Simulation summary

yttrium magnesium sulfide Y8MgS4 [I4/m] by r2SCAN+rVV10 → real part of the relative permittivity at 633 nm -0.13, Im(ε) at 633 nm 12
gallium arsenide GaAs [P42/mnm] by r2SCAN+rVV10 → ΔEf -0.3 eV/atom [measured: GaAs (F-43m): formation enthalpy -17 kcal/mol, or -0.369 eV/atom (298 K)]
NiAs-type CoSe [P63/mmc] by r²SCAN → average Bader volume per Co atom 10.9 Å3, average Bader volume per Se atom 20.4 Å3
lanthanum copper selenide LaCuSe2 [P21/c] by r²SCAN → magnitude of e²qQ/h at the Cu site 8.66 MHz, position of the highest-frequency peak in the copper NQR spectrum 4.41 MHz
ScMn2Co9 intermetallic [R-3m] by r²SCAN → magnetic moment at the Sc site -0.36 μ_B, magnetic moment at the Mn site 3.80 μ_B
Mg6SeS5 [C2/m], point defect N_Se by r2SCAN with HSE06 band edges (remark: further charges may be stable) → E(−/0) - E_VBM 0.60 eV, E_CBM - E(−/0) 2.94 eV
GaCl2I [C2/m], external pressure of 4.5 GPa by HSE06+D3 → lowest zone-center optical phonon frequency (negative if imaginary) 13.45 cm-1
Ag2V3SbS6 [Amm2] by r²SCAN → magnetization M 0.0 Bohr magnetons per atom